DFT results

| Crystal | Symmetry | Functional | SOC-induced valence-band spin splitting [meV] | Valence-band spin-splitting coefficient α [eV Å] | Conduction-band spin splitting Δc [meV] | Conduction-band spin-splitting coefficient α [eV Å] |
|---|---|---|---|---|---|---|
| tetragonal ordered BiOI0.25Cl0.75 | P4mm | r2SCAN with spin–orbit coupling | 14 | 0.41 | 23 | 0.47 |
| monoclinic C9H8Br2O | P21/c | r2SCAN with spin–orbit coupling | 0.00 | 0.00 | 0.00 | 0.00 |
| monoclinic Cd3AsIBr2 | Pm | r2SCAN with spin–orbit coupling | 0.00 | 0.06 | 0.00 | 0.19 |
| LiAgBr4 | C2/c | r2SCAN with spin–orbit coupling | 0.00 | 0.00 | 0.00 | 0.00 |